DFT results

## La3Ga4Si4 (C2/m)
DFT (r2SCAN) results
bare plasma frequency ωpl: 4.24 eV
root mean square (RMS) electron velocity on the Fermi surface: 6.46 ×10⁵ m/s
resistivity–mean free path product (ρλ): 20.0 ×10⁻¹⁶ Ω m²
lowest free-carrier plasma energy: 2.52 eV
maximum Drude plasma frequency: 4.88 eV
product of resistivity and electron mean free path along the most favourable axis: 15.4 ×10⁻¹⁶ Ω m²

## Ba2ZnSnN (P21/m)
r2SCAN+rVV10 results
bare plasma frequency ωpl: 2.45 eV
root mean square (RMS) electron velocity on the Fermi surface: 4.56 ×10⁵ m/s
resistivity–mean free path product (ρλ): 46.7 ×10⁻¹⁶ Ω m²
lowest free-carrier plasma energy: 0.52 eV
maximum Drude plasma frequency: 4.15 eV
product of resistivity and electron mean free path along the most favourable axis: 17.5 ×10⁻¹⁶ Ω m²

## La5SnGe2 (I4/mcm)
DFT (r2SCAN) results
bare plasma frequency ωpl: 1.44 eV
root mean square (RMS) electron velocity on the Fermi surface: 1.77 ×10⁵ m/s
resistivity–mean free path product (ρλ): 45.9 ×10⁻¹⁶ Ω m²
lowest free-carrier plasma energy: 1.26 eV
maximum Drude plasma frequency: 1.53 eV
product of resistivity and electron mean free path along the most favourable axis: 42.5 ×10⁻¹⁶ Ω m²

## Mg6PdCd2 (P-62m)
DFT (r2SCAN) results
bare plasma frequency ωpl: 5.94 eV
root mean square (RMS) electron velocity on the Fermi surface: 9.29 ×10⁵ m/s
resistivity–mean free path product (ρλ): 13.8 ×10⁻¹⁶ Ω m²
lowest free-carrier plasma energy: 5.59 eV
maximum Drude plasma frequency: 6.10 eV
product of resistivity and electron mean free path along the most favourable axis: 13.3 ×10⁻¹⁶ Ω m²

## Ni9Rh2Cu (P4/mmm)
DFT (r2SCAN) results
bare plasma frequency ωpl: 5.32 eV
root mean square (RMS) electron velocity on the Fermi surface: 3.64 ×10⁵ m/s
resistivity–mean free path product (ρλ): 8.41 ×10⁻¹⁶ Ω m²
lowest free-carrier plasma energy: 5.00 eV
maximum Drude plasma frequency: 5.47 eV
product of resistivity and electron mean free path along the most favourable axis: 7.52 ×10⁻¹⁶ Ω m²

## LaFeC (C2/m)
DFT (r2SCAN) results
bare plasma frequency ωpl: 2.59 eV
root mean square (RMS) electron velocity on the Fermi surface: 2.85 ×10⁵ m/s
resistivity–mean free path product (ρλ): 22.1 ×10⁻¹⁶ Ω m²
lowest free-carrier plasma energy: 1.44 eV
maximum Drude plasma frequency: 3.58 eV
product of resistivity and electron mean free path along the most favourable axis: 12.0 ×10⁻¹⁶ Ω m²

## Nb9Mo7 (Pm-3m)
DFT (r2SCAN) results
bare plasma frequency ωpl: 7.70 eV
root mean square (RMS) electron velocity on the Fermi surface: 8.17 ×10⁵ m/s
resistivity–mean free path product (ρλ): 7.09 ×10⁻¹⁶ Ω m²

## Ti5TaC3 (C2/m)
DFT (r2SCAN) results
bare plasma frequency ωpl: 3.26 eV
root mean square (RMS) electron velocity on the Fermi surface: 3.19 ×10⁵ m/s
resistivity–mean free path product (ρλ): 15.8 ×10⁻¹⁶ Ω m²
lowest free-carrier plasma energy: 2.97 eV
maximum Drude plasma frequency: 3.57 eV
product of resistivity and electron mean free path along the most favourable axis: 13.0 ×10⁻¹⁶ Ω m²